DFT results

## SnSrNa2Se4 (space group I-42m)
DFT-r2SCAN results
volume of the unit cell: 463.4 Å³
number of formula units Z: 2

## Ga2In2Se3Te (space group P3m1)
DFT (LDA) results
volume of the conventional unit cell: 215.2 Å³
number of formula units Z: 1

## Al2Ca3Si3O12 (space group Ia-3d)
BLYP results
unit cell volume: 1747 Å³
number of atoms in the cell: 160

## Sc2Hf5Nb3C10 (space group P21/m)
DFT-r2SCAN results
unit cell volume (40 atoms): 482.4 Å³
volume per atom: 12.06 Å³

## BiSbS3 (space group P3m1)
rev-vdW-DF2 results
volume of the unit cell (5 atoms): 128.6 Å³

## Al2PAs (space group R3m)
DFT-PBEsol results
unit cell volume (hexagonal axes): 259.9 Å³
number of atoms in the cell: 12

## PdSeS (space group P3m1)
r2SCAN+rVV10 results
cell volume (Z = 1): 55.65 Å³

## Ca4H6BrCl (space group C2/m)
SevenNet-0 (machine-learned potential) results
conventional cell volume (24 atoms): 352.3 Å³

## ordered Ba0.5Sr0.5ZrO3 (space group P4/mmm)
DFT-PBEsol results
unit cell volume: 143.7 Å³
number of atoms in the cell: 10

## orthorhombic ZnGeN2 (space group Pna21)
optB86b-vdW results
unit cell volume (Z = 4): 184.3 Å³

## Mg3SSeTe (space group Imm2)
DFT (LDA) results
conventional cell volume (Z = 2): 321.2 Å³

## CoRuTa6 (space group Pm-3)
DFT-HSE06 results
unit cell volume (Z = 1): 131.7 Å³
volume per atom: 16.46 Å³